Calculations on ScRhTe in F-43m with r2SCAN yield a total magnetic moment of 0.00 μB per formula unit.
With r2SCAN, we obtain for NdCu3Ni4O12 in No. 148 (remark: 4f moments left out) a net magnetic moment of 0.00 μB/formula unit.